r2SCAN meta-GGA gives trigonal HgTa2O6 [P-31m] a unit cell volume (Z = 1) of 118.3 Å³ and a volume per atom of 13.14 Å³.

r2SCAN meta-GGA predicts that monoclinic BeV2O6 [C2] has a cell volume V of 251.1 Å³ and a number of atoms in the cell of 18.